First-principles data

Within GGA-PBE, tetragonal intermetallic BaHfAu4Al4 in P4mm is found to have a conventional cell volume of 206.2 Å³ and a number of formula units Z of 1.

Within GGA-PBEsol, tetragonal ZnAl2Se2S2 in P-4 is found to have a unit cell volume (14 atoms) of 307.1 Å³.

Within r2SCAN+rVV10+SOC, rhombohedral Cd2Zn3S3Se2 in R3m is found to have a volume of the conventional unit cell (hexagonal axes) of 680.3 Å³ and a number of formula units Z of 3.

A15 Zr3Au in Pm-3n was studied in r2SCAN+rVV10, where its cell volume equals 165.3 Å³ and its number of atoms in the cell equals 8.

Within SG4, CaAuPdGe2 in I-4m2 is found to have a unit cell volume (10 atoms) of 191.5 Å³.

Within r²SCAN, monoclinic LiSr2InB4O10 in P21/c is found to have a unit cell volume (72 atoms) of 816.5 Å³.

Within GGA-PBEsol, cubic Fe3O4 is found to have a volume of the unit cell (Z = 8) of 564.9 Å³.

Within r²SCAN, rhombohedral zinc beryllium telluride (ZnBeTe2) in R3m is found to have a unit cell volume (hexagonal axes) of 307.3 Å³ and a number of formula units Z of 3.

3R-NbS2 was studied in vdW-DF3-opt1, where its unit cell volume (hexagonal axes, Z = 3) equals 170.8 Å³ and its volume per atom equals 18.98 Å³.

Within r²SCAN, tetragonal ordered In0.75Ga0.25 in P4/mmm is found to have a unit cell volume of 97.12 Å³ and a number of atoms in the cell of 4.

CrZn8 in I4/mmm was studied in SevenNet-0 (machine-learned potential), where its unit cell volume equals 261.7 Å³ and its number of atoms in the cell equals 18.

Within rVV10, triclinic C24H15F6O8BiS8 in P-1 is found to have a cell volume (Z = 1) of 704.8 Å³.

Within r²SCAN, tetragonal lithium palladium fluoride (Li4PdF2) in I4/mmm is found to have a unit-cell volume (Z = 2) of 152.7 Å³ and a volume per atom of 10.91 Å³.

trigonal scandium indium tin fluoride (ScInSnF6) in P3m1 was studied in r2SCAN+rVV10, where its cell volume equals 149.0 Å³ and its number of formula units Z equals 1.

Within PET-OMAD-S (machine-learned potential), monoclinic SbGe2 in P2 is found to have a cell volume of 258.5 Å³, a number of atoms in the cell of 12 and a volume per atom of 21.55 Å³.

Within r²SCAN, cubic sodium arsenide (Na3As) in Fm-3m is found to have a unit cell volume (16 atoms) of 354.1 Å³.

EuIr2Si2 in I4/mmm was studied in r²SCAN, where its unit-cell volume (10 atoms) equals 170.9 Å³.

Within GGA-PBE, dhcp Pd in P63/mmc is found to have a cell volume (4 atoms) of 61.62 Å³ and a volume per atom of 15.40 Å³.

monoclinic barium rhenium hydride (Ba2ReH7) in Cm was studied in MS-B86bl, where its unit-cell volume equals 294.0 Å³ and its number of atoms in the cell equals 20.

cubic intermetallic LiZrPtGa in F-43m was studied in PET-OMAD-S+D3(BJ) (machine-learned potential), where its volume of the conventional unit cell equals 238.0 Å³ and its number of atoms in the cell equals 16.

monoclinic Bi2Zn13SnO8F24 in P2/m was studied in r2SCAN+rVV10, where its conventional cell volume (48 atoms) equals 561.1 Å³.

Within r²SCAN, BaThOs4P4 in P4/mmm is found to have a volume of the conventional unit cell (Z = 1) of 187.4 Å³.

Within revTPSS, IrPt in R-3m is found to have a conventional cell volume (hexagonal axes) of 87.14 Å³ and a number of atoms in the cell of 6.

Fe3PtNi4 in Pmmm was studied in PET-OMat-S (machine-learned potential), where its cell volume equals 95.11 Å³ and its number of atoms in the cell equals 8.

Li2ZnSn in F-43m was studied in DFT-LDA, where its unit cell volume equals 252.5 Å³ and its number of atoms in the cell equals 16.

Within PBE+U, CrOsO5 in C2/c is found to have a volume of the conventional unit cell of 896.0 Å³ and a number of atoms in the cell of 56.

Within HSE, rhombohedral NaScCuAgCl6 in R3 is found to have a volume of the conventional unit cell (hexagonal axes) of 716.8 Å³, a number of formula units Z of 3 and a volume per atom of 23.89 Å³.

Within r²SCAN, trigonal barium niobium bismuth oxide (BaNbBiO6) in P312 is found to have a unit cell volume of 149.6 Å³ and a number of atoms in the cell of 9.

cubic Be(CN)2 in P-43m was studied in GGA-PBE, where its volume of the conventional unit cell (Z = 2) equals 154.0 Å³.

Na3BSeS2 in C2/c was studied in r2SCAN+D3(BJ), where its unit-cell volume (28 atoms) equals 584.6 Å³.

Within r²SCAN, monoclinic Pt4Si3Ge in Pm is found to have a unit cell volume of 123.4 Å³ and a number of formula units Z of 1.

trigonal lanthanum iodide (LaI2) in P-3m1 was studied in r2SCAN+rVV10, where its cell volume (Z = 1) equals 119.6 Å³.